Calculated properties

| Formula | Symmetry | Case | Theory | Remark | Result |
|---|---|---|---|---|---|
| (110)-oriented lithium aluminum diselenide surface | I-42d | 6.2 Å thick layer | PET-OMat-S (machine-learned potential) | - | E_surf 0.5 J/m² |
| BaMgSbF | P4/nmm | calculated at 600 K | r2SCAN+rVV10 | - | κL,a 2.4 W/mK; lattice thermal conductivity κl in the b direction 2.4 W/mK; phonon thermal conductivity parallel to c 1.5 W/mK |
| TlInBr₃ | P2₁/c | - | r2SCAN+rVV10 | - | distance to the convex hull 46 meV per atom; cohesive energy 2.80 eV/atom; D_calc 5.32 g/cm^3; formation energy per atom including spin-orbit coupling -0.873 eV/atom |
| Ti3Ir4In | P4/mmm | - | r2SCAN | - | C11 322 GPa; C12 193 GPa; C13 180 GPa; C33 353 GPa; C44 106 GPa; C66 161 GPa |
| Zr₂Nb₂Pt | I4/mmm | - | r2SCAN | - | Fermi-level DOS projected onto Zr 4d orbitals (per eV per Zr atom) 0.81; Fermi-level DOS projected onto Nb 4d orbitals (per eV per Nb atom) 0.97; Fermi-level DOS projected onto Pt 5d orbitals (per eV per Pt atom) 0.18 |
| amorphous strontium-titanium-oxygen (20 at.% Sr, 20 at.% Ti and 60 at.% O) | - | H interstitial defect (Hᵢ), mean across sites | HSE06 | this method failed its lab check; a learned potential made the glass; the carrier often lies away from the defect | transition level ε(0/+) measured from the VBM 3.83 eV; transition level ε(0/+) measured down from the CBM 0.97 eV; transition level ε(-/0) measured from the VBM 3.89 eV; transition level ε(-/0) measured down from the CBM 0.91 eV |
| CaIn₃Sn₂ | Cmmm | - | r2SCAN | - | plasma frequency ωp 6.04 eV; root-mean-square Fermi velocity 8.31 ×10⁵ m/s; ρ·λ 11.9 ×10⁻¹⁶ Ω m²; lowest plasma frequency ωp 5.76 eV; largest principal value of ωp 6.42 eV; resistivity–mean free path product along the best axis 10.8 ×10⁻¹⁶ Ω m² |
| Ta₅VSn₂ | P-4m2 | - | r2SCAN | - | theoretical SOC-corrected band gap 0.00 eV |
| ZrAuAl | Pnma | - | r2SCAN | - | theoretical band gap 0.0 eV |
| La₂RuPdN | P4/mmm | - | r2SCAN | - | density of states at the Fermi level 0.38 per eV per atom |
| amorphous Ti–Cu–B (50 at.% Ti, 29 at.% Cu and 21 at.% B) | - | - | r2SCAN | a learned potential made the glass; not converged | Seebeck coefficient α (T = 300 K) -0.7 μV K⁻¹ |
| Ti₂V₂Cu₃ | P3m1 | - | HSE06 | - | V/N 14 Å3/atom |
| Mo₂S₃Se | P3m1 | - | rev-vdW-DF2 | - | theoretical minimum direct energy gap 1.309 eV |
| Ba₂OsInO₆ | Fm-3m | - | HSEsol | not the ground state | theoretical band gap 2.1 eV |
| C₆Cl₄S₆Os₂ | C2/m | at a pressure of 2 GPa | HSE06 | - | theoretical band gap 2.5 eV |
| CaMgSi | Pnma | Li on Ca's site, in the growth that favours it most | r2SCAN with HSE06 band edges | - | defect formation energy at mid-gap 0.26 eV |
| CoTi2Se4 | C2/m | - | r2SCAN | - | largest atom-resolved magnetic moment 1.84 Bohr magnetons; spontaneous magnetization 0.00 T; absolute spin polarisation at the Fermi level 0.00 %; energy of the lowest non-ferromagnetic order relative to the ferromagnetic state -8 meV per magnetic atom |
| Tl₆SeO₁₂ | R-3 | - | r2SCAN | - | imaginary dielectric function ε2 (interband only) at 0.5 eV 2.2; imaginary dielectric function ε2 (interband only) at 0.75 eV 0.82; imaginary dielectric function ε2 (interband only) at 1 eV 0.67; imaginary dielectric function ε2 (interband only) at 1.25 eV 1.5; imaginary dielectric function ε2 (interband only) at 1.5 eV 1.8; imaginary dielectric function ε2 (interband only) at 2 eV 2.1 |
| BaCo(PO₄)F | P2₁2₁2₁ | - | r2SCAN+U shifted to the HSE06 gap | - | long-wavelength refractive index 1.70; high-frequency relative permittivity 2.89; 589 nm refractive index 1.72; birefringence Δn at long wavelengths 0.011; birefringence value (Δn) at λ = 589 nm 0.011; Abbe number (νd) 62 |
| PbTiO₃(100) [Pm-3m] on top of PbS(100) [Fm-3m] | - | - | r2SCAN+rVV10 with HSE06 band edges | - | valence band offset of PbTiO₃ with respect to PbS -1.68 eV |
| GaSnSbO₆ | P-31c | negative charge carriers (e⁻) | HSE06 + spin-orbit coupling | - | Seebeck coefficient α for a doping density of 1e+18/cm³ at 900 K -447 μV K⁻¹; Seebeck coefficient α for a doping density of 1e+19/cm³ at 900 K -254 μV K⁻¹; Seebeck coefficient α for a doping density of 1e+20/cm³ at 900 K -94 μV K⁻¹ |
| LiSmP₄O₁₂ | C2/c | - | r2SCAN | - | effective mass of holes at 4° to the bc-plane normal 25 m_0; mh at 4° to [001] 27 m_0; hole effective mass along b 48 m_0 |
| Fm-3m CrN(100) on Pnma CaSnO3(010) | - | - | r2SCAN+rVV10 | - | work of separation 2.35 J/m²; shortest distance across the interface 2.01 Å; interfacial dipole -0.12 eV |
| CdHgSeTe | P1 | Cl-on-Te substitution (Cl_Te) (site 2 of 3), 1 in every 9 substituted | HSE06 | - | theoretical maximum bandgap in the neighbourhood of the Fermi energy 0.442 eV; theoretical electronic gap between occupied and empty levels 0.000 eV |
| CoWN₂ | P6₃mc | - | PET-OMat-S (machine-learned potential) | not the ground state | V/N 10 Å3/atom |
| Mn₂Zn₅Ga | Pbam | - | PBEsol | - | a 5.318 Å; lattice parameter b 10.63 Å; unit cell dimension c 3.715 Å |
| Y₂ScIn₃Se₆ | C2/m | - | r2SCAN+rVV10 | without LO-TO splitting | highest optical phonon frequency at Γ 231 1/cm |
| CdRhF6 | R-3 | - | r2SCAN | - | net spin moment 0.1 μB/atom |
| InB₃Sb₂As₂ | Amm2 | - | HSE06 | - | V/N 19 Å3/atom |
| Rb₃La₂AcTe₆ | C2/m | - | HSE06 | - | theoretical smallest direct gap 2.66 eV; theoretical SOC-corrected band gap 2.03 eV; theoretical minimum direct band gap with spin-orbit coupling 2.53 eV |
| sapphire (aluminum(III) oxide) | - | Cu interstitial defect (Cuᵢ) | HSE06 | the host may rearrange around Cu_i(-1) | transition level ε(-/+) measured from the VBM 7.24 eV; transition level ε(-/+) measured down from the CBM 0.87 eV |
| CaPtSn₄ | P2₁/m | - | r2SCAN | - | density of states at the Fermi level 0.37 per eV per atom |